DFT results

Ge2O3Te [Ima2] / HSE06 / computed band-gap energy: 2.95 eV
NaCl-type calcium selenide, under biaxial strain of -1% in the (001) plane / PBE / computed band-gap energy: 2.06 eV; vs lab value: unstrained CaSe (NaCl type, Fm-3m): band gap = 3.85 eV (single crystal, 2 K, indirect, X conduction band to Γ valence band)
Ti2O3(OH)2·2H2O [C2/m] / r2SCAN / computed band-gap energy: 3.41 eV
cesium hexachlorotantalate (CsTaCl6) [C2/c] / DD-r2SCANH with spin-orbit coupling / computed band-gap energy: 5.57 eV
RbOH [P4/nmm] / r2SCAN / computed band-gap energy: 4.38 eV
Ag2SnF6 [P-31m] / HSE06 / computed band-gap energy: 3.16 eV
lutetium oxyfluoride (LuOF) [P4/nmm] / DD-r2SCANH with spin-orbit coupling / computed band-gap energy: 7.78 eV
cubic perovskite cesium calcium bromide / HSE06 / computed band-gap energy: 5.70 eV
AgSbF8 [P-1] / HSE06 / computed band-gap energy: 2.79 eV
InGa2Al2Sb5 [Cm] / LDA / computed band-gap energy: 0.56 eV
Zr2LiN3 [Immm] / HSE06 / computed band-gap energy: 1.59 eV
rock-salt BaSe [Fm-3m], at 8 GPa / GW (G0W0 from PBEsol) / computed band-gap energy: 2.64 eV; vs lab value: BaSe (NaCl structure, Fm-3m) at ambient pressure: band gap = 3.42 eV (2 K, indirect, X-Gamma)
Ir2RhTe3Cl3 [Cmc2_1] / HSE06 / computed band-gap energy: 1.99 eV
AlBN2 [Pmc2_1] / PBE / computed band-gap energy: 4.08 eV
CuZn [R-3m] / LDA / computed band-gap energy: 0.00 eV; vs lab value: CuZn (Pm-3m): band gap = 0 eV (metallic, no gap)
thallium monotelluride (TlTe) [I4/mcm] / HSE06 / computed band-gap energy: 0.00 eV
fluorite-type PtGa2 [Fm-3m], -3% biaxial strain in the (110) plane, other dimensions held / PBE / computed band-gap energy: 0.00 eV; vs lab value: unstrained PtGa2 (CaF2 type, Fm-3m): band gap = 0 eV (a metal, no gap)
Cd2Na [P6/mmm] / r2SCAN / computed band-gap energy: 0.00 eV
GeSiC2 [R3m], under biaxial strain of +2% in the (0001) plane / optB88-vdW / computed band-gap energy: 0.72 eV
TaAgFr2S4 [C2] / r2SCAN+rVV10 / computed band-gap energy: 2.73 eV
Ba3Si2B6O16 [P-1] / DD-r2SCANH with spin-orbit coupling / computed band-gap energy: 9.00 eV
erbium trialuminide (ErAl3) [Pm-3m] / r2SCAN (remark: 4f levels left out) / computed band-gap energy: 0.00 eV
defect chalcopyrite Al2HgTe4 / DD-r2SCANH with spin-orbit coupling / computed band-gap energy: 1.84 eV
zinc-blende AlP [F-43m], +0.75% shear strain between [001] and [110] / PBE / computed band-gap energy: 1.60 eV; vs lab value: unstrained AlP (F-43m): band gap = 2.45 eV (300 K)